Compound; Symmetry; Functional; Bulk modulus [GPa]
SnMgCa; P-62m; r²SCAN; 45
Ni4Sb3Te2; R-3m; r²SCAN; 44
InPd2Ba; R-3m; r²SCAN; 53
TiTaMn2; P4/mmm; r²SCAN; 201
SnPtHo; P-62m; r²SCAN; 123
NpEu6O12; R-3; r²SCAN; 137
AuCaSr2N; P4/mmm; r²SCAN+rVV10; 51
Fe2RhPt2; C2/m; r²SCAN; 222
Cu3Al14S24; Cm; r²SCAN; 90
Cu(NO3)2·6H2O; P-1; r²SCAN+rVV10; 26
VMg4SbAs6; Cm; PBEsol; 49
CdHgS2; I-42d; r²SCAN+rVV10; 62
PtSrSb2; P21/m; r²SCAN+rVV10; 71
Tc2CuO8; P-1; r²SCAN+rVV10; 25
GaFe9Lu2; P-6m2; r²SCAN; 126
Na3SbS3; P213; r²SCAN; 25